{"formula": "tetragonal LaMoGeN", "sg": "P4/nmm", "xc": "PBEsol+DMFT", "linear specific heat coefficient γ [mJ/(mol K²)]": 4.660}
{"formula": "monoclinic PbCu2CdTe3S", "sg": "Cm", "xc": "r²SCAN+rVV10, harmonic", "r2SCAN ratio of the top to the bottom of the first phonon gap (1 if gapless)": 1.44, "DFT-r2SCAN zero point energy [meV/atom]": 22.8, "vibrational entropy S_vib at 298 K (r2SCAN) [J/(mol K)]": 347.2}
{"formula": "monoclinic Ag2HgGeSeS3", "sg": "Cm", "xc": "a learned potential, harmonic, on a structure that the potential relaxed and DFT didn't", "MLIP ratio of the top to the bottom of the first phonon gap (1 if gapless)": 1.13, "zero-point energy from a machine-learned potential [meV/atom]": 31.6, "S_vib (298 K, MLIP) [J/(mol K)]": 317.6}
{"formula": "melt-quenched amorphous CuTaZr (atomic ratio Cu:Ta:Zr = 57:37:6)", "xc": "DFT-r2SCAN", "remark": "a learned potential made the glass; the alloy has partly unmixed", "electronic DOS g(EF) [per eV per atom]": 0.63, "bare electronic specific heat coefficient [×10⁻⁴ k_B/K per atom]": 1.8}
{"formula": "Fe3Ni2Ir", "sg": "Cmmm", "xc": "DFT-r2SCAN", "E_above_hull [meV/atom]": 73, "cohesive energy of the solid [eV atom⁻¹]": 5.15, "electronic DOS g(EF) [per eV per atom]": 0.75, "unenhanced Sommerfeld coefficient γ [mJ/(mol K²)]": 10.62, "D_calc [g/cm^3]": 11.1, "ΔHf (incl. SOC) [eV atom⁻¹]": -0.081}
{"formula": "cubic CaYPdAg", "sg": "F-43m", "xc": "DFT-r2SCAN", "E_above_hull [meV/atom]": 94, "cohesive energy of the solid [eV atom⁻¹]": 3.81, "electronic DOS g(EF) [per eV per atom]": 0.61, "unenhanced Sommerfeld coefficient γ [mJ/(mol K²)]": 5.72, "D_calc [g/cm^3]": 6.31}
{"formula": "orthorhombic Rh2SiAs", "sg": "Pmn2_1", "xc": "DFT-r2SCAN", "E_above_hull [meV/atom]": 40, "cohesive energy of the solid [eV atom⁻¹]": 5.31, "electronic DOS g(EF) [per eV per atom]": 0.15, "unenhanced Sommerfeld coefficient γ [mJ/(mol K²)]": 1.44, "D_calc [g/cm^3]": 8.72}
{"formula": "monoclinic Nb25S48", "sg": "Cm", "xc": "DFT-r2SCAN", "E_above_hull [meV/atom]": 0.0, "cohesive energy of the solid [eV atom⁻¹]": 5.38, "electronic DOS g(EF) [per eV per atom]": 0.29, "unenhanced Sommerfeld coefficient γ [mJ/(mol K²)]": 50.4, "D_calc [g/cm^3]": 4.38}
{"formula": "monoclinic Ti2V2Al", "sg": "C2/m", "xc": "DFT-r2SCAN", "E_above_hull [meV/atom]": 67, "cohesive energy of the solid [eV atom⁻¹]": 4.63, "electronic DOS g(EF) [per eV per atom]": 0.55, "unenhanced Sommerfeld coefficient γ [mJ/(mol K²)]": 6.45, "D_calc [g/cm^3]": 4.76}
{"formula": "monoclinic La3BiO3", "sg": "C2/m", "xc": "DFT-r2SCAN", "vibrational entropy at 50 K [J/(mol K)]": 31.5, "vibrational entropy at 100 K [J/(mol K)]": 85.4, "vibrational entropy at 200 K [J/(mol K)]": 170.8, "vibrational entropy at 298 K [J/(mol K)]": 231.0, "vibrational entropy at 600 K [J/(mol K)]": 346.5, "vibrational entropy at 1000 K [J/(mol K)]": 434.7}
{"formula": "monoclinic Mn2FeSe4", "sg": "C2/m", "xc": "DFT-r2SCAN", "E_above_hull [meV/atom]": 36, "cohesive energy of the solid [eV atom⁻¹]": 3.70, "electronic DOS g(EF) [per eV per atom]": 0.29, "unenhanced Sommerfeld coefficient γ [mJ/(mol K²)]": 4.83, "D_calc [g/cm^3]": 5.74}
{"formula": "orthorhombic Y3CrS6", "sg": "Pnnm", "xc": "DFT-r2SCAN", "constant-volume heat capacity at 50 K [J/(mol K)]": 42, "constant-volume heat capacity at 100 K [J/(mol K)]": 124, "constant-volume heat capacity at 200 K [J/(mol K)]": 203, "constant-volume heat capacity at 298 K [J/(mol K)]": 226, "constant-volume heat capacity at 600 K [J/(mol K)]": 243, "constant-volume heat capacity at 1000 K [J/(mol K)]": 247}
{"formula": "triclinic LaCoN3", "sg": "P-1", "xc": "DFT-r2SCAN", "vibrational entropy at 50 K [J/(mol K)]": 13.0, "vibrational entropy at 100 K [J/(mol K)]": 38.5, "vibrational entropy at 200 K [J/(mol K)]": 82.5, "vibrational entropy at 298 K [J/(mol K)]": 117.0, "vibrational entropy at 600 K [J/(mol K)]": 189.5, "vibrational entropy at 1000 K [J/(mol K)]": 248.5}
{"formula": "orthorhombic SrFe2O4", "sg": "Pnma", "case": "element: Sr", "xc": "harmonic phonons in HSE06 (as a correction to r²SCAN's, with PBEsol+U's Born charges)", "upper edge divided by lower edge of the lowest-frequency gap in the HSE06 phonon spectrum (set to 1 without a gap)": 1, "HSE06 zero-point energy [meV/atom]": 59.8, "vibrational entropy at 298 K (HSE06) [J/(mol K)]": 137.2, "heat capacity at 298 K in the harmonic approximation (HSE06) [J/(mol K)]": 140.7, "HSE06 Sr-projected mean phonon frequency [1/cm]": 167, "average force constant of strontium (HSE06) [N/m]": 169}
{"formula": "tetragonal YPt2Au", "sg": "I4/mmm", "xc": "DFT-r2SCAN", "E_above_hull [meV/atom]": 66, "cohesive energy of the solid [eV atom⁻¹]": 5.64, "electronic DOS g(EF) [per eV per atom]": 0.30, "unenhanced Sommerfeld coefficient γ [mJ/(mol K²)]": 2.84, "D_calc [g/cm^3]": 15.52, "ΔHf (incl. SOC) [eV atom⁻¹]": -0.876}
{"formula": "orthorhombic Mg6PtAu2", "sg": "Immm", "xc": "DFT-r2SCAN", "E_above_hull [meV/atom]": 72, "cohesive energy of the solid [eV atom⁻¹]": 3.05, "electronic DOS g(EF) [per eV per atom]": 0.43, "unenhanced Sommerfeld coefficient γ [mJ/(mol K²)]": 9.09, "D_calc [g/cm^3]": 6.38, "ΔHf (incl. SOC) [eV atom⁻¹]": -0.519}
{"formula": "CuAl5S8", "sg": "F-43m", "xc": "a learned potential, quasi-harmonic to first order, at constant pressure, without any electrons' part, on a structure that the potential relaxed and DFT didn't", "heat capacity at constant pressure at 300 K by a learned potential [J/(mol K)]": 300}
{"formula": "cubic Mn8C", "sg": "Fm-3m", "xc": "PBEsol+DMFT", "linear specific heat coefficient γ [mJ/(mol K²)]": 44.802}
{"formula": "tetragonal WRh8", "sg": "I4/mmm", "xc": "DFT-r2SCAN", "E_above_hull [meV/atom]": 0.0, "cohesive energy of the solid [eV atom⁻¹]": 5.87, "electronic DOS g(EF) [per eV per atom]": 0.96, "unenhanced Sommerfeld coefficient γ [mJ/(mol K²)]": 20.43, "D_calc [g/cm^3]": 13.36, "ΔHf (incl. SOC) [eV atom⁻¹]": -0.146}
{"formula": "orthorhombic SrPdIn2", "sg": "Cmcm", "xc": "DFT-r2SCAN", "E_above_hull [meV/atom]": 0.0, "cohesive energy of the solid [eV atom⁻¹]": 3.37, "electronic DOS g(EF) [per eV per atom]": 0.40, "unenhanced Sommerfeld coefficient γ [mJ/(mol K²)]": 3.76, "D_calc [g/cm^3]": 7.12}
{"formula": "ZrTiPtSe6", "sg": "P3m1", "xc": "PBEsol+DMFT", "linear specific heat coefficient γ [mJ/(mol K²)]": 2.655}
{"formula": "KAs4O6(N3)", "sg": "P6/mmm", "xc": "DFT-r2SCAN", "vibrational entropy at 50 K [J/(mol K)]": 45, "vibrational entropy at 100 K [J/(mol K)]": 122, "vibrational entropy at 200 K [J/(mol K)]": 246, "vibrational entropy at 298 K [J/(mol K)]": 342, "vibrational entropy at 600 K [J/(mol K)]": 545, "vibrational entropy at 1000 K [J/(mol K)]": 710}
{"formula": "tetragonal Ba2Mn3As2O2", "sg": "I4/mmm", "xc": "DFT-r2SCAN", "E_above_hull [meV/atom]": 0.0, "cohesive energy of the solid [eV atom⁻¹]": 4.44, "electronic DOS g(EF) [per eV per atom]": 0.21, "unenhanced Sommerfeld coefficient γ [mJ/(mol K²)]": 4.32, "D_calc [g/cm^3]": 5.82}
{"formula": "rhombohedral Bi2Cu2Se5", "sg": "R-3m", "xc": "PET-MAD, harmonic, on a structure that the potential relaxed and DFT didn't", "MLIP ratio of the top to the bottom of the first phonon gap (1 if gapless)": 1.11, "zero-point energy from a machine-learned potential [meV/atom]": 21.9, "S_vib (298 K, MLIP) [J/(mol K)]": 383.4}